Crystal, Space group, Theory, Remark, Result
Th₂K₂As₃, R3̄m, rev-vdW-DF2, -, unit cell volume (hexagonal axes) 739.0 Å³; number of formula units Z 3
tungsten carbide, Fm3̄m, r2SCAN, -, unit-cell volume (Z = 4) 83.53 Å³; volume per atom 10.44 Å³
FeO, P42/mmc, PBEsol, not the ground state, unit cell volume (Z = 2) 38.87 Å³
BiLiCa, I4/mmm, HSE12+SOC, -, volume of the unit cell 333.1 Å³; number of formula units Z 4
HgTe, F-43m, r2SCAN, -, unit cell volume (8 atoms) 284.1 Å³; volume per atom 35.51 Å³
Al₅CuPtSr, Imm2, r2SCAN, -, unit cell volume (Z = 2) 294.4 Å³
TiNi5Cu2, I4/mmm, r2SCAN, -, cell volume V 178.4 Å³; number of atoms in the cell 16; volume per atom 11.15 Å³
Hg₆Cs₂Te₇, P4₂nm, r2SCAN+rVV10, -, volume of the unit cell (30 atoms) 1134 Å³
HoBi2O4Cl, P4/mmm, PBE, -, cell volume (8 atoms) 137.2 Å³
AlBN₂, P3m1, rMS-RPBEl, -, unit cell volume (Z = 1) 33.49 Å³; volume per atom 8.372 Å³
RuRhNiIr, Cmm2, r2SCAN, -, unit cell volume 107.8 Å³; number of atoms in the cell 8
AgSiF₅, I4̄, r2SCAN+rVV10, -, unit cell volume 178.5 Å³; number of atoms in the cell 14